DFT results

compound	symmetry	case	theory	remark	result
CrAu5	C2/m, #12	ε = +2% along [001], all other strain components zero	PBEsol	-	mean distance to the nearest neighbour 2.825 Å; shortest distance from Au to its first shell of neighbours 2.793 Å; longest distance from Au to its first shell of neighbours 2.911 Å
K2SiAs2	Ibam, #72	absolute temperature 600 K	r2SCAN+rVV10	-	lattice thermal conductivity (a) 0.66 W/(m K); lattice thermal conductivity (b) 0.54 W/(m K); lattice thermal conductivity (c) 1.5 W/(m K)
Y3Sc3PtSi2	P-62m, #189	-	PBEsol	-	lowest optical phonon at the zone centre (negative if imaginary) 49.72 cm⁻¹
Ti5V	Amm2	-	vdW-DF2	-	theoretical band gap 0.00 eV
Ag2MgFeF7	Imma	-	r2SCAN+U	-	energy of formation -2.45 eV/atom
cubic TiN(100)/orthorhombic RuAs2(101) interface	-	-	r2SCAN+rVV10	this method failed a lab check: work of separation	work of separation 1.63 J/m²
ScPdP	Pnma	-	r²SCAN	-	energy of formation -1.33 eV/atom
La4IrPtSe2	P2/m, #10	-	r2SCAN+rVV10	-	shear modulus 28.4 GPa; Young's modulus 75.6 GPa; Poisson ratio 0.33; density 8.21 g/cm³; hydrostatic bulk modulus 73.5 GPa; universal anisotropy index 0.63
PbZr3	I4/mmm, #139	-	r²SCAN	-	density 8.621 g/cm³; mean distance to the nearest neighbour 3.099 Å; lattice constant a 4.382 Å; lattice constant c 9.647 Å; mean distance from Pb to its 12 nearest neighbours 3.205 Å
K3Ho(PO4)2	P2_1/m, #11	absolute temperature 300 K	r²SCAN	-	lattice thermal conductivity within one 100 nm grain (a) 0.93 W/(m K); lattice thermal conductivity within one 100 nm grain (b) 1.5 W/(m K); lattice thermal conductivity within one 100 nm grain (c) 1.3 W/(m K)
La4O4S3	Amm2, #38	absolute temperature 300 K	r²SCAN	-	cubic forces at classical thermal displacements percent of harmonic 16; four phonon percent of heat carrying phonons scattering 5; tunnelling percent of conductivity 3
Cu2SnBr6	R-3, #148	at 2 GPa	rVV10	-	lowest optical phonon at the zone centre (negative if imaginary) 45.92 cm⁻¹